Simulation summary

When As12NdOs4 (Im-3) is measured, the Sommerfeld coefficient is 258 mJ/(mol K²) (filled skutterudite, single crystal, from fit with Debye and Einstein terms, specific heat). Calculations on As12NdOs4 [Im-3] with r²SCAN (remark: 4f levels left out) yield a formation energy relative to the convex hull of 4 meV atom⁻¹, a DOS at the Fermi level of 0.51 per eV per atom, a Sommerfeld constant without mass enhancement of 20.6 mJ/(mol K²), a mass density of 9.53 g/cm^3 and a formation energy with SOC of -0.405 eV/atom.
Calculations on O6PdSrTe [P312] with r²SCAN yield a S_vib(50 K) of 12.6 J/(mol K), a S_vib(100 K) of 44.1 J/(mol K), a S_vib(200 K) of 109.8 J/(mol K), a S_vib(298 K) of 168.3 J/(mol K), a S_vib(600 K) of 300.6 J/(mol K) and a S_vib(1000 K) of 409.5 J/(mol K).
Calculations on Fe2La3O3P2 [I4/mmm] (+3% shear deformation between [100] and [001]) with PBEsol+DMFT yield a coefficient of the T-linear term in the electronic heat capacity of 14.28 mJ/(mol K²).
With r²SCAN, we obtain for In3Mg2Rh3 [Immm] a formation energy relative to the convex hull of 98 meV atom⁻¹, a cohesive energy E_c of 3.80 eV/atom, a DOS at the Fermi level of 0.32 per eV per atom, a Sommerfeld constant without mass enhancement of 6.08 mJ/(mol K²) and a mass density of 8.55 g/cm^3.
In the lab, SiO2 (amorphous) shows a linear thermal expansion coefficient of 0.5 10⁻⁶/K (300 K) and a heat capacity of 43.8 J/(mol K) (273 to 373 K). In the lab, SiO2 (low quartz, P3121) shows a linear thermal expansion coefficient of 14 10⁻⁶/K (along c, 273 to 833 K). In the lab, SiO2 (quartz, P3121) shows a Grüneisen parameter of 0.667 (thermal Grüneisen parameter) and a standard entropy of 41.84 J/(mol K) (298.15 K). In the lab, SiO2 (α-quartz, P3121) shows a linear thermal expansion coefficient of 13.37 10⁻⁶/K (single crystal, in the basal plane). With GGA-PBEsol, we obtain for β-cristobalite silicon(IV) oxide (SiO2) [I-42d] a mean linear expansion coefficient α at room temperature of 11.37 ppm/K, a linear thermal expansion coefficient perpendicular to the c axis at room temperature of 17.54 ppm/K, a linear expansion coefficient α_∥c at room temperature of -0.979 ppm/K, an average Grüneisen parameter at room temperature of 0.433, a constant-pressure heat capacity (Cp) at room temperature of 45.45 J/(mol K) and an entropy at 298.15 K of 42.81 J/(mol K).
With r²SCAN, we obtain for ZrCuZn2 [Cmcm] a formation energy relative to the convex hull of 22 meV atom⁻¹, a cohesive energy E_c of 3.41 eV/atom, a DOS at the Fermi level of 0.49 per eV per atom, a Sommerfeld constant without mass enhancement of 4.60 mJ/(mol K²) and a mass density of 7.70 g/cm^3.
With r²SCAN, we obtain for ZrCr6P4 [P-6m2] a formation energy relative to the convex hull of 30 meV atom⁻¹, a cohesive energy E_c of 4.24 eV/atom, a DOS at the Fermi level of 0.44 per eV per atom, a Sommerfeld constant without mass enhancement of 11.3 mJ/(mol K²) and a mass density of 5.95 g/cm^3.
Calculations on AgTi [Imma] with PBEsol+DMFT yield a coefficient of the T-linear term in the electronic heat capacity of 11.566 mJ/(mol K²).